DFT results

Q: What does MACE-MPA-0 (machine-learned potential) give for Cu$_2$FeSe$_3$ (P$\bar{6}$m2) (remark: not the ground state)?
A: The unit-cell volume is 246.3 Å³, the number of formula units Z is 2 and the volume per atom is 20.52 Å³.